Simulation summary

When Ag3SiF7 (Cm) is calculated with DFT-LDA, the theoretical smallest direct gap is 1.292 eV. When K on Ba's site in BaAuSF (Cmme) (in the growth that favours it most) is calculated with r2SCAN with HSE06 band edges, the formation energy with Fermi level at valence band top (charge 0) is 0.48 eV and the formation energy with Fermi level at valence band top (charge -1) is 0.53 eV. When Sr6MgW4O18 (P1) is calculated with r2SCAN+U, the electron density of states mass is 11 m_e, the effective density of conduction states at 300 K is 8.8e+20 per cm³, the distance to the next conduction band of its spin is 0.01 eV, the distance to the conduction bottom of the other spin is 0.01 eV, the hole mass is 31 m_e and the hole density of states mass is 8.5 m_e. We ran r2SCAN meta-GGA on the (101) surface of Sc5Se7 (C2/m) (ending in Se over Se, Se and Sc) and found that its outer atoms move out from slab middle (Se) is -0.19 Å. We ran r2SCAN meta-GGA on Ta3Mo2Cr (Cmmm) and found that its mean Bader basin volume (Ta) is 15.9 Å³, its mean Bader basin volume (Mo) is 17.8 Å³ and its mean Bader basin volume (Cr) is 13.8 Å³. When L12 HfRh3 is calculated with r2SCAN+D3, the formation energy is -0.8 eV per atom. We ran r2SCAN+rVV10 on BaSr2SnCl8 (Pmmm) and found that its distance to the next valence band is 0.73 eV. When Zr2Co2Ir (Immm) is calculated with r2SCAN meta-GGA, the bulk modulus is 182 GPa. We ran r2SCAN meta-GGA on AgVO3 (R-3) and found that its median energy of the optical transitions is 3.837 eV. We ran r2SCAN with spin–orbit coupling on Y6CrSb2 (P-62m) and found that its orbital moments (spins along c, Cr) is -0.022 μB and its orbital moments (spins along a, Cr) is -0.027 μB. When ZrRh2Al5 (I4/mmm) is calculated with r2SCAN meta-GGA, the permittivity at 633 nm (ε1) is 3.9 and the permittivity at 633 nm (ε2) is 22. We ran HSE06 hybrid DFT on PbCdSn2Se4 (P2/m) (+1.5% uniaxial strain along [100], other dimensions held) and found that its energy relative to the unstrained cell is 1.411 meV/atom and its uniaxial stress, positive in tension is 1.192 GPa. When LiAlSn (F-43m) (cell parameters taken from LiAlGe) is calculated with DFT-LDA, the bulk modulus is 111 GPa. We ran r2SCAN meta-GGA on Sc3ZrZn2 (P4/mmm) and found that its states at the Fermi level per eV per atom of its element (Sc 3d) is 1.00, its states at the Fermi level per eV per atom of its element (Zr 4d) is 1.29 and its states at the Fermi level per eV per atom of its element (Zn 3d) is 0.016. We ran r2SCAN meta-GGA on La2HfO5 (Cmcm) and found that its electrons per atom (filled shells, O 2p) is 4.8 and its band centre from the valence band top (filled shells, O 2p) is -1.49 eV. We ran r2SCAN meta-GGA on CoCu (P-3m1) and found that its volume is 11 Å³ per atom.